Computed values

2H-SiC (P63mc), -1% biaxial strain in the (10-10) plane
functional: r2SCAN+rVV10
theoretical smallest valence-to-conduction band gap at the same k-point: 4.417 eV
experiment: unstrained SiC (3C, F-43m): smallest direct gap 6.0 eV (298 K)